Calculated properties

At the r2SCAN+rVV10 level, InLiSeTe (I2_12_12_1) shows an electron m* (∥ a) of 0.26 m₀, a conduction-band effective mass along b of 0.26 m₀ and a me* along c of 0.27 m₀.

According to r2SCAN, Fe5GaV4 (P4/mmm) has a net spin moment of 0.00 μ_B/atom.